DFT results

crystal	space group	system	functional	result	expt.
RbLaTiO4	No. 129	-	DFT (r2SCAN)	density 5.38 g/cm³; energy above competing phases -8 meV/atom; cohesive energy 6.19 eV/atom	-
CsSbClF3	No. 121	-	r2SCAN+rVV10	density 4.22 g/cm³; energy above competing phases 0 meV/atom; cohesive energy 3.76 eV/atom	density = 3.98 g/cm³ (single crystal)
Fe2CrO3F3	No. 2	-	r2SCAN+U	density 4.31 g/cm³; energy above competing phases 72 meV/atom	-
VWNi2B2	No. 11	-	DFT-PBE	density 10.31 g/cm³; energy above competing phases 30 meV/atom; cohesive energy 6.42 eV/atom; states at Fermi level 0.60 per eV per atom	-
NaAlP8	No. 5	-	r2SCAN+rVV10	density 2.57 g/cm³; energy above competing phases 166 meV/atom; cohesive energy 3.46 eV/atom	-
K2SrCdSb2	No. 26	-	r2SCAN+rVV10	density 4.36 g/cm³; energy above competing phases -18 meV/atom; cohesive energy 2.57 eV/atom	-
Te2O2F8	No. 2	-	r2SCAN+D4	density 4.32 g/cm³; energy above competing phases 26 meV/atom	-
gamma-Co2SiO4	-	-	r2SCAN+U+rVV10	density 5.19 g/cm³; energy above competing phases 14 meV/atom	density = 5.174 g/cm³ (spinel, from X-ray cell)
FeW2O6	No. 136	-	DFT (r2SCAN)	density 8.76 g/cm³; energy above competing phases 42 meV/atom; cohesive energy 6.22 eV/atom	-
GdNi2	No. 227	-	DFT-PBE	density 9.74 g/cm³; energy above competing phases -20 meV/atom; cohesive energy 4.81 eV/atom; states at Fermi level 0.38 per eV per atom	-
K2TlBi	P63mc	-	DFT-PBE	density 4.90 g/cm³; cohesive energy 1.84 eV/atom; states at Fermi level 0.31 per eV per atom	-
HfS3	No. 11	-	DFT (r2SCAN)	density 5.38 g/cm³; energy above competing phases -18 meV/atom; cohesive energy 5.18 eV/atom	density = 5.7 g/cm³
Ti5Ga2C3	R-3m	-	DFT (r2SCAN)	density 5.32 g/cm³; energy above competing phases 0 meV/atom; cohesive energy 6.09 eV/atom; states at Fermi level 0.29 per eV per atom	-
CaIrSi	No. 62	-	DFT (r2SCAN)	density 8.10 g/cm³; cohesive energy 5.47 eV/atom; states at Fermi level 0.42 per eV per atom	-
CaFe3O(PO4)3	No. 11	-	r2SCAN+U	density 3.52 g/cm³; energy above competing phases -8 meV/atom	-
LiCo2S2	No. 115	-	DFT (r2SCAN)	density 3.85 g/cm³; cohesive energy 4.04 eV/atom; states at Fermi level 0.37 per eV per atom	-
SrMgSnTe4	I222	-	r2SCAN+rVV10	density 5.01 g/cm³; energy above competing phases 54 meV/atom; cohesive energy 3.38 eV/atom	-
LiC	No. 166	-	DFT (r2SCAN)	density 1.80 g/cm³; cohesive energy 4.48 eV/atom; states at Fermi level 0.008 per eV per atom	LiC (orthorhombic, Immm): density = 1.3 g/cm³
Y3Ni3C2	No. 115	-	DFT (r2SCAN)	density 5.92 g/cm³; energy above competing phases 53 meV/atom; cohesive energy 5.59 eV/atom; states at Fermi level 0.30 per eV per atom	-
Sr5Sb3H	No. 193	-	DFT-PBE	density 4.65 g/cm³; energy above competing phases -40 meV/atom; cohesive energy 3.03 eV/atom	-
NdNiSb	P63/mmc	-	DFT-PBE	density 7.84 g/cm³; energy above competing phases 19 meV/atom; states at Fermi level 0.50 per eV per atom	-
Li2ScGe	No. 225	-	DFT-PBE	density 3.55 g/cm³; energy above competing phases 191 meV/atom; cohesive energy 3.09 eV/atom; states at Fermi level 0.41 per eV per atom	-
TiZn2	No. 191	-	DFT (r2SCAN)	density 6.62 g/cm³; energy above competing phases 54 meV/atom; cohesive energy 2.77 eV/atom; states at Fermi level 0.60 per eV per atom	-
KPd2As2	No. 12	-	r2SCAN+rVV10	density 5.82 g/cm³; energy above competing phases 1 meV/atom; cohesive energy 3.69 eV/atom; states at Fermi level 0.28 per eV per atom	-
MgPd3In	No. 107	-	DFT-PBEsol	density 9.54 g/cm³; states at Fermi level 0.40 per eV per atom	-
Ba2MgF6	I4/mmm	-	DFT (r2SCAN)	density 5.15 g/cm³; energy above competing phases 6 meV/atom; cohesive energy 5.30 eV/atom	-
BaIn2O4	No. 227	-	DFT (r2SCAN)	density 6.36 g/cm³; energy above competing phases 65 meV/atom; cohesive energy 4.71 eV/atom	-
CeOs2Ir2B4	No. 81	-	DFT-PBE	density 13.55 g/cm³; energy above competing phases 23 meV/atom; cohesive energy 7.24 eV/atom; states at Fermi level 0.82 per eV per atom	-
CsRb2KS4	C2	-	r2SCAN+rVV10	density 2.74 g/cm³; energy above competing phases 23 meV/atom; cohesive energy 3.06 eV/atom	-
Li4(BH4)Cl3	No. 159	-	DFT (r2SCAN)	density 1.46 g/cm³; energy above competing phases 13 meV/atom; cohesive energy 3.35 eV/atom	-
Co2NiPdSi3Ge	Pm	2 + 2 superlattice	DFT-PBE	density 6.999 g/cm³; mean distance to the nearest neighbour 2.320 Å; lattice constant a 5.352 Å; lattice constant b 3.259 Å; lattice constant c 11.97 Å; β of the conventional cell 90.03 °	-
CuCl	No. 205	-	r2SCAN+rVV10	density 4.85 g/cm³; cohesive energy 3.30 eV/atom	CuCl (F-43m): cohesive energy = 3.16 eV per atom (heats of formation); CuCl (nantokite, F-43m): density = 4.136 g/cm³ (298 K)